Simulation summary

formula; space group; theory; result
lithium indium arsenide LiInAs; P-3m1, #164; r²SCAN; "cell volume V 136.9 Å³; number of atoms in the cell 6"
AlGa3PAs3; Amm2, #38; GFN1-xTB (tight binding); "unit cell volume 367.9 Å³; number of atoms in the cell 16; volume per atom 23.00 Å³"
mercury scandium bromide HgScBr3; R-3, #148; r2SCAN+rVV10; "conventional cell volume (hexagonal axes) 1034 Å³; number of formula units Z 6; volume per atom 34.47 Å³"
niobium molybdenum magnesium carbide NbMoMgC; P-3m1, #164; PBEsol; "volume of the unit cell 119.5 Å³; number of formula units Z 2"
Ba-Pt-Au-Zn compound Ba4Pt2AuZn; P-6m2, #187; r²SCAN; volume of the unit cell (8 atoms) 316.1 Å³
Mg3Cd3S2Se4; P-3m1, #164; ωB97X; "conventional cell volume 253.1 Å³; number of formula units Z 1"
HfTa2S2Se4; P3m1, #156; r2SCAN+D3(BJ); volume of the unit cell (Z = 1) 204.5 Å³
Si5Se5S; Cm, #8; PET-OMAD-S (machine-learned potential); cell volume V (22 atoms) 430.2 Å³